Q: What does r²SCAN give for the Ti-Ir-Be compound TiIr2Be in Fm-3m, No. 225?
A: The states at Fermi level with spin-orbit coupling is 0.03 per eV per atom and the cohesive energy with spin-orbit coupling is 6.18 eV/atom.